Simulation summary

Within DFT-r2SCAN, Y12Ru6Sn intermetallic (Im-3) is found to have a DOS at E_F with SOC of 0.71 per eV per atom.